Calculated properties

| formula | symmetry | theory | result |
|---|---|---|---|
| ordered BaSe0.5Te0.5 | P4/mmm, #123 | TM | unit cell volume 158.0 Å³; number of atoms in the cell 4 |
| YAl2BN4 | P2/m, #10 | DFT-HSE06 | unit cell volume 76.51 Å³; number of atoms in the cell 8 |
| cinnabar-type CdTe | P3121 | MACE-MPA-0 (machine-learned potential) | unit cell volume (6 atoms) 193.0 Å³; volume per atom 32.17 Å³ |
| Cs2CoFeO6 (cesium cobalt iron oxide) | P2_1/m, #11 | r²SCAN+U | unit cell volume (Z = 2) 379.2 Å³ |
| Ti-Pt-Al compound Ti2PtAl3 | R-3m, #166 | DFT-HSE06 | unit cell volume (hexagonal axes) 279.0 Å³; number of formula units Z 3; volume per atom 15.50 Å³ |
| SrFeH8 (strontium iron hydride) | I-4m2, #119 | DFT-r2SCAN | unit cell volume (Z = 2) 162.0 Å³ |
| Mg-Ni-Ga compound MgNi4Ga3 | R-3m, #166 | DFT-r2SCAN | unit cell volume (hexagonal axes) 294.2 Å³; number of formula units Z 3; volume per atom 12.26 Å³ |
| Mg3GeZn2O6 | P3m1, #156 | MACE-MPA-0 (machine-learned potential) | unit cell volume (12 atoms) 155.2 Å³ |
| α-quartz GeO2 | P3_221, #154 | DFT-r2SCAN | unit cell volume 122.3 Å³; number of formula units Z 3 |
| Sr3Bi2Te2S4 | R-3m, #166 | vdW-DF-cx | unit cell volume (hexagonal axes) 951.1 Å³; number of formula units Z 3 |
| Ta-Mo-W compound Ta10MoW | P-1, #2 | DFT-PBEsol | unit cell volume 206.9 Å³; number of formula units Z 1; volume per atom 17.25 Å³ |
| Nb2MnNi6As4 (niobium manganese nickel arsenide) | Pmn2_1, #31 | DFT-PBE | unit cell volume 355.9 Å³; number of atoms in the cell 26; volume per atom 13.69 Å³ |
| K2CoPt3Te6 | P-3m1 | r²SCAN+rVV10 | unit cell volume 336.2 Å³; number of atoms in the cell 12 |
| CuMn2O5 (copper manganese oxide) | C2/c, #15 | r²SCAN+U+rVV10 | unit cell volume 306.2 Å³; number of formula units Z 4 |
| CdAuP3 (cadmium gold phosphide) | C2/m, #12 | SevenNet-0 (machine-learned potential) | unit cell volume (20 atoms) 409.2 Å³ |
| Rh4Cu2P3 | I4/mmm | DFT-r2SCAN | unit cell volume (18 atoms) 248.6 Å³; volume per atom 13.81 Å³ |